The (11-20) facet of hexagonal Mo-Ru-Ni compound Mo2Ru3Ni (P-6m2) (t_film = 6.8 Å) was studied in DFT (LDA) (remark: doubtful), where its workfunction equals 4.12 eV.

Within DFT-r2SCAN, the (001) facet of tetragonal Sr-Pt-In compound SrPtIn6 (P4/mmm) (half a plane of Sr termination above In) is found to have a workfunction of 3.32 eV.

Within DFT-PBEsol, the (210) facet of cubic titanium copper oxide (Ti3Cu2O) (P4_132) is found to have a workfunction of 3.57 eV.

The (10-11) facet of rhombohedral scandium silver carbide (Sc2Ag2C) (R-3m) (t_film = 11.2 Å) was studied in DFT-HSE06 (remark: doubtful: the cells may differ in a second way, such as a distortion that only some of them made, so their differences needn't come from the stated change), where its workfunction equals 2.98 eV.

The (10-10) facet of rhombohedral palladium telluride (Pd3Te8) (R-3) was studied in DFT-r2SCAN, where its workfunction equals 4.77 eV.

Within DFT-PBEsol, the (10-12) facet of hexagonal platinum rhenium nitride (PtReN2) (P6_3/mmc) is found to have a workfunction of 5.22 eV.

The (110) facet of orthorhombic strontium lanthanum telluride (SrLa3Te4) (Cmmm) (SrLa termination above 2 Te) was studied in r2SCAN+rVV10, where its workfunction equals 3.28 eV.

Within DFT-PBEsol, substitutional Ga on the Ni site in a sheet of tin nickel fluoride (Sn2NiF6) (1/4 substitution) is found to have a workfunction of 4.75 eV.

Within DFT (LDA), the (110) facet of cubic Sc-Ni compound ScNi (Pm-3m) (t_film = 17.7 Å) is found to have a workfunction of 3.74 eV.

Within DFT-r2SCAN, the (10-10) facet of hexagonal Ta-Ru compound TaRu3 (P-6m2) (TaRu termination above 2 Ru) is found to have a workfunction of 4.51 eV.

The (110) surface of Sc2NiAl (P4/mmm) (9.1 Å film) was studied in DFT-r2SCAN, where its workfunction equals 3.76 eV.

The (001) facet of orthorhombic Zr-Co-Ga compound ZrCoGa2 (Cmcm) (t_film = 9.5 Å) was studied in DFT-PBEsol, where its workfunction equals 4.27 eV.

Within DFT-r2SCAN, the (201) facet of B20 CoSi (non-spin-polarized) is found to have a workfunction of 4.88 eV. As measured, CoSi (P213) has a work function of 4.87 eV (polycrystal).

Within DFT-r2SCAN, the (331) facet of cubic palladium hydride (PdH) (Fm-3m) (Pd termination above H) is found to have a workfunction of 5.14 eV.

The (010) surface of Pd3AgBi (P21/m) was studied in r2SCAN+rVV10, where its workfunction equals 4.67 eV.

Within DFT-r2SCAN, the (10-10) surface of BaSr (P-3m1) (3.7 Å film) is found to have a workfunction of 2.41 eV.

Within DFT-r2SCAN, the (110) facet of A15 V3As (Pm-3n) (As termination above V) is found to have a workfunction of 4.54 eV.

The (11-20) surface of PaZn3 (P63/mmc) was studied in DFT-r2SCAN, where its workfunction equals 4.23 eV.

Within DFT-r2SCAN, the (111) facet of CrB-type NiB (non-spin-polarized) is found to have a workfunction of 5.28 eV.

Within DFT-PBEsol, the (110) surface of Y2CuO4 (Cmce) (7.4 Å film) is found to have a workfunction of 4.49 eV.

Within BEEF-vdW, the (100) surface of Mn2Fe (C2/m) (17.3 Å film) is found to have a workfunction of 4.60 eV.

Within DFT-r2SCAN, the (111) facet of orthorhombic calcium palladium phosphide (CaPd3P) (Aea2) (P termination above P and Ca2Pd3) is found to have a workfunction of 4.59 eV.

The (110) facet of cubic sodium lithium barium nitride (Na14LiBa14N6) (Fm-3m) (half a plane of Na termination above 2 Ba, half a plane of Na, 2 Ba, half a plane of Na and 2 N) was studied in DFT-r2SCAN, where its workfunction equals 2.34 eV.

Within DFT-r2SCAN, the (10-11) surface of CaMg2Ag2Sn2 (R-3m) (ending in Ag over Ag) is found to have a workfunction of 4.08 eV.

The (10-10) facet of hexagonal Mo-Al compound MoAl2 (P6_222) was studied in DFT-r2SCAN, where its workfunction equals 4.01 eV.

Within DFT-r2SCAN, the (001) facet of monoclinic rhodium platinum germanide (Rh3PtGe4) (Pm) (Ge termination above Rh) is found to have a workfunction of 4.67 eV.

The (110) facet of tetragonal NbTi4CN4 (I4/mmm) (t_film = 8.5 Å) was studied in DFT-r2SCAN, where its workfunction equals 2.94 eV.

The (101) surface of Ba2ScO4 (I4/mmm) (ending in half a plane of O over Ba) was studied in DFT-r2SCAN, where its workfunction equals 3.56 eV.

Within DFT-r2SCAN, the (011) facet of modderite (CoAs) (As termination above Co) is found to have a workfunction of 4.97 eV.

The (001) facet of orthorhombic Fe-Zn compound FeZn2 (Cmcm) (t_film = 8.4 Å) was studied in DFT-PBEsol, where its workfunction equals 4.74 eV.

The (100) surface of AuO (P42/mmc) was studied in DFT-r2SCAN, where its workfunction equals 5.93 eV.

The (10-10) facet of hexagonal U-Pt-Sn compound UPtSn (P-62m) (t_film = 19.0 Å) was studied in DFT-PBEsol, where its workfunction equals 3.40 eV.